- CaPr<sub>2</sub>Sn<sub>2</sub> [P4/mbm, No. 127], (211)-oriented surface: r2SCAN work function 3.25 eV
- Ba<sub>2</sub>GaGe<sub>4</sub>Zn<sub>3</sub> [P-4m2, No. 115]: r2SCAN interband ε2 (3 eV) 19, interband ε2 (5 eV) 7.3
- film of Fm-3m RbF(100) on C2/m As<sub>2</sub>Te<sub>3</sub>(001), coincidence cell 2: r²SCAN+rVV10 work of separation 0.197 J/m², shortest distance across 3.03 Å, interface dipole -0.353 eV
- interface between WC and SiGe(110): r2SCAN interface energy 2.01 J/m²
- Ni(001) in contact with CaWO<sub>4</sub>(001): r²SCAN+rVV10 with HSE06 band edges electron barrier 1.42 eV
- TiMnIrSi [F-43m]: r2SCAN mean Bader basin volume (Ti) 8.4 Å³, mean Bader basin volume (Mn) 11.4 Å³, mean Bader basin volume (Ir) 19.6 Å³, mean Bader basin volume (Si) 11.4 Å³
- BaCa2SbP [P4mm]: r²SCAN+rVV10 elastic constant (C11) 62.6 GPa, elastic constant (C12) 13.6 GPa, elastic constant (C13) 23.5 GPa, elastic constant (C33) 29.5 GPa, elastic constant (C44) 7.6 GPa, elastic constant (C66) 22.4 GPa
- C<sub>10</sub>H<sub>8</sub>N<sub>2</sub>O<sub>4</sub>S [P-1, No. 2]: r²SCAN+rVV10 energy above hull 364 meV/atom, cohesive energy 4.98 eV/atom, density 1.67 g/cm³
- Li2BaCu2P2 [R-3m]: r2SCAN unscreened plasma energy of free electrons 2.31 eV, least unscreened plasma energy over polarisations 1.84 eV, lowest plasmon 0.78 eV, width of clear window above plasmon 0.36 eV, sunlight absorbed by an opaque piece 67 %, daylight through a 10 nm film 45 %
- P-3m1 La2O3(0001) on I-42d CaGeN2(110): r²SCAN+rVV10 work of separation 1.57 J/m², shortest distance across 1.86 Å, interface dipole -0.05 eV
- CuSbSr [P6<sub>3</sub>/mmc, No. 194], Sr antisite on the Cu site, optimal growth conditions for forming the defect: r²SCAN+rVV10 with HSE06 band edges formation energy with Fermi level in mid gap 3.11 eV
- Mg<sub>2</sub>Zr [I4/mmm, No. 139]: r2SCAN mean Bader charge (Mg) 0.88 e, mean Bader charge (Zr) -1.76 e
- AlBiO<sub>6</sub>Ru [P4<sub>2</sub>nm, No. 102]: r2SCAN (remark: without LO-TO splitting) top optical phonon 747 cm⁻¹
- Ag<sub>2</sub>CsNaTe<sub>2</sub> [P-3m1, No. 164]: HSE06 density 5.484 g/cm³, mean distance to the nearest neighbour 3.062 Å, lattice constant a 4.831 Å, mean distance from the Na site to its 12 nearest neighbours 3.311 Å
- amorphous Ta<sub>0.94</sub>Al<sub>0.06</sub>O<sub>2.44</sub>: r²SCAN+rVV10 (remark: a learned potential made the glass; this method failed its lab check; its conductivities tend to be low) Allen-Feldman thermal conductivity (100 K) 0.373 W/(m K), Allen-Feldman thermal conductivity (150 K) 0.497 W/(m K), Allen-Feldman thermal conductivity (200 K) 0.584 W/(m K), Allen-Feldman thermal conductivity (250 K) 0.647 W/(m K), Allen-Feldman thermal conductivity (400 K) 0.759 W/(m K), Allen-Feldman thermal conductivity (500 K) 0.797 W/(m K)
- CLa<sub>2</sub>NNi<sub>4</sub>Sb<sub>2</sub> [C2/m, No. 12]: rev-vdW-DF2 calculated band gap 0.00 eV